Simulation summary

When the Ge 3d XPS peak of Cu2CdGeSe2S2 (C2) (reference: germanium, in space group 227) is calculated with DFT (r2SCAN), the core-level-to-VBM binding energy difference is 30.44 eV, the core-level shift (CLS) is 1.08 eV, the initial-state shift is 1.02 eV and the screening contribution to the core-level shift is 0.06 eV.
When RhMg (R-3m) is calculated with DFT (PBEsol), the elastic stiffness constant C33 is 239.9 GPa, the elastic stiffness constant C44 is 57.67 GPa, the highest Gamma-point phonon wavenumber of the calculated cell is 312.6 1/cm, the Poisson's ratio (Voigt–Reuss–Hill average) is 0.287, the polycrystalline longitudinal elastic wave velocity vl is 5.462 km/s and the aggregate shear-wave velocity VS is 2.985 km/s.
We ran DFT (r2SCAN) on Hf2Zr4Ga3C3 (C2/c) and found that its 5d orbital population per Hf atom (occupied states) is 2.9, its 4d orbital population per Zr atom (occupied states) is 2.9, its mean energy of the filled zirconium 4d states measured from the Fermi level is -2.43 eV, its 4s orbital population per Ga atom (occupied states) is 1.2, its mean energy of the filled gallium 4s states measured from the Fermi level is -5.74 eV and its 4p orbital population per Ga atom (occupied states) is 2.2.
We ran DFT (r2SCAN) on CaBiTi(PO4)3 (R3c) and found that its bulk modulus is 98 GPa.
We ran DFT (r2SCAN) on Zn4AsNI2 (I-4) and found that its ab-plane effective electron mass is 0.17 m0 and its effective electron mass in the c direction is 0.18 m0.
We ran DFT (r2SCAN) on a dilute Ir solute in rock-salt ZrC (Fm-3m) (remark: it replaces Zr; with a chemical potential of -2.01 eV for the replaced atom) and found that its heat of solution with respect to the pure elemental solute is 2.65 eV.
When IrAuS4 (P2/m) is calculated with DFT (PBEsol), the θD from the mean sound velocity is 306.9 K.
We ran r²SCAN+rVV10 on a MgS(100)/ZnGa2S4(100) stack and found that its ideal work of separation (W_sep) is 0.257 J m-2, its smallest cross-interface atomic separation is 2.72 Å and its interfacial dipole is 0.586 eV.
When Y2MoSiO8 (I-4) is calculated with DFT (r2SCAN), the dominant Raman mode frequency is 896 1/cm, the percent area of the most intense Raman band is 58, the Raman efficiency of the strongest peak is 960 ×10⁻⁹ per cm per sr, the total Raman scattering efficiency is 1700 ×10⁻⁹ per cm per sr and the average electronic dielectric constant is 4.30.
When the (100) surface of Cr3Te4 (I-43m) is calculated with DFT (r2SCAN), the r²SCAN adsorption energy of O is 1.07 eV.
When C7H10AgN3O3 (P-1) is calculated with r²SCAN+rVV10, the hull distance is 353 meV/atom, the cohesive energy per atom is 4.47 eV/atom and the calculated density is 2.28 g/cm³.
When TlSe-type thallium indium selenide (calculated at 300 K) is calculated with r²SCAN+rVV10, the frequency ω at which the normalized cumulative κL of 100 nm grains reaches 50% is 49 1/cm and the frequency ω at which the normalized cumulative κL of 100 nm grains reaches 90% is 162 1/cm.